Computed values

AgCu7 [C2/m, no. 12] by r²SCAN => Cu 3d PDOS per atom integrated over occupied states 9.8, barycentre of the filled part of the Cu 3d band referenced to the Fermi energy -2.91 eV, Ag 4d PDOS per atom integrated over occupied states 9.8, barycentre of the filled part of the Ag 4d band referenced to the Fermi energy -5.47 eV
delta′-Ti2N [I41/amd] by r²SCAN => Ti 3d PDOS per atom integrated over occupied states 2.7, barycentre of the filled part of the Ti 3d band referenced to the Fermi energy -2.15 eV, N 2p PDOS per atom integrated over occupied states 4.2, barycentre of the filled part of the N 2p band referenced to the Fermi energy -5.44 eV
Au2MgSc [Fm-3m, no. 225] by r²SCAN => Sc 3d PDOS per atom integrated over occupied states 2.0, barycentre of the filled part of the Sc 3d band referenced to the Fermi energy -2.43 eV, Au 5d PDOS per atom integrated over occupied states 9.7, barycentre of the filled part of the Au 5d band referenced to the Fermi energy -5.09 eV
Ga2GeLi2S6 [Fdd2, no. 43] by r²SCAN => S 3p PDOS per atom integrated over occupied states 4.7, S 3p-band center vs. VBM (occupied states) -2.02 eV
Cl6HTl2V [P21/c, no. 14] by r2SCAN+U+rVV10 => Tl 6s PDOS per atom integrated over occupied states 2.0, Tl 6s-band center vs. VBM (occupied states) -3.24 eV, Tl 6p PDOS per atom integrated over occupied states 0.7, V 3d PDOS per atom integrated over occupied states 3.4, V 3d-band center vs. VBM (occupied states) -1.88 eV, H 1s PDOS per atom integrated over occupied states 0.5
AgS4SnZr [Imma, no. 74] by r²SCAN => Ag 4d PDOS per atom integrated over occupied states 9.8, barycentre of the filled part of the Ag 4d band referenced to the Fermi energy -3.78 eV, Zr 4d PDOS per atom integrated over occupied states 2.6, Sn 5s PDOS per atom integrated over occupied states 1.5, barycentre of the filled part of the Sn 5s band referenced to the Fermi energy -6.85 eV, Sn 5p PDOS per atom integrated over occupied states 1.8
BiIrMg3 [Pmma, no. 51] by r²SCAN => Ir 5d PDOS per atom integrated over occupied states 8.8, barycentre of the filled part of the Ir 5d band referenced to the Fermi energy -2.06 eV, Bi 6s PDOS per atom integrated over occupied states 1.9, barycentre of the filled part of the Bi 6s band referenced to the Fermi energy -11.14 eV, Bi 6p PDOS per atom integrated over occupied states 4.2, barycentre of the filled part of the Bi 6p band referenced to the Fermi energy -2.89 eV
Li3Pa2Se6Tl [C2/m, no. 12] by r2SCAN+rVV10 => Tl 6s PDOS per atom integrated over occupied states 1.9, Tl 6s-band center vs. VBM (occupied states) -4.60 eV, Tl 6p PDOS per atom integrated over occupied states 1.0, Pa 6d PDOS per atom integrated over occupied states 2.4, Pa 5f PDOS per atom integrated over occupied states 1.8, Pa 5f-band center vs. VBM (occupied states) -1.02 eV
Pd9Ta2V [P4/mmm, no. 123] by r²SCAN => Ta 5d PDOS per atom integrated over occupied states 3.7, barycentre of the filled part of the Ta 5d band referenced to the Fermi energy -3.99 eV, V 3d PDOS per atom integrated over occupied states 3.6, barycentre of the filled part of the V 3d band referenced to the Fermi energy -1.76 eV, Pd 4d PDOS per atom integrated over occupied states 9.2, barycentre of the filled part of the Pd 4d band referenced to the Fermi energy -3.96 eV
Ag3ReBr6Cl2 [C2/m] by r2SCAN+rVV10 => Ag 4d PDOS per atom integrated over occupied states 9.8, barycentre of the filled part of the Ag 4d band referenced to the Fermi energy -2.78 eV, Re 5d PDOS per atom integrated over occupied states 5.2, barycentre of the filled part of the Re 5d band referenced to the Fermi energy -3.26 eV, Br 4p PDOS per atom integrated over occupied states 5.3, barycentre of the filled part of the Br 4p band referenced to the Fermi energy -2.85 eV
AmFMo2O7 [P2/c, no. 13] by r²SCAN => O 2p PDOS per atom integrated over occupied states 4.7, O 2p-band center vs. VBM (occupied states) -4.11 eV, F 2p PDOS per atom integrated over occupied states 5.4, F 2p-band center vs. VBM (occupied states) -5.53 eV
CGaZr2 MAX phase by r²SCAN => C 2p PDOS per atom integrated over occupied states 3.3, barycentre of the filled part of the C 2p band referenced to the Fermi energy -3.06 eV
Dy2Co(SO4)2(TeO3)2 [P-1] by r2SCAN+U => Te 5p PDOS per atom integrated over occupied states 1.9, Te 5p-band center vs. VBM (occupied states) -4.42 eV, S 3p PDOS per atom integrated over occupied states 1.2, S 3p-band center vs. VBM (occupied states) -7.18 eV, O 2p PDOS per atom integrated over occupied states 4.9, O 2p-band center vs. VBM (occupied states) -3.42 eV
Mg5MnCl12 [C2/m] by r2SCAN+U+rVV10 => Mn 3d PDOS per atom integrated over occupied states 5.2, Mn 3d-band center vs. VBM (occupied states) -2.58 eV, Cl 3p PDOS per atom integrated over occupied states 5.7, Cl 3p-band center vs. VBM (occupied states) -2.33 eV
ReSeS [P-1] by r2SCAN+rVV10 => Re 5d PDOS per atom integrated over occupied states 5.5, Re 5d-band center vs. VBM (occupied states) -3.19 eV, Se 4p PDOS per atom integrated over occupied states 4.3, Se 4p-band center vs. VBM (occupied states) -3.13 eV, S 3p PDOS per atom integrated over occupied states 4.2, S 3p-band center vs. VBM (occupied states) -4.21 eV
MnPdPtSc [F-43m, no. 216] by r²SCAN => Sc 3d PDOS per atom integrated over occupied states 1.8, barycentre of the filled part of the Sc 3d band referenced to the Fermi energy -3.03 eV, Mn 3d PDOS per atom integrated over occupied states 5.4, barycentre of the filled part of the Mn 3d band referenced to the Fermi energy -3.47 eV, Pd 4d PDOS per atom integrated over occupied states 9.4, barycentre of the filled part of the Pd 4d band referenced to the Fermi energy -3.52 eV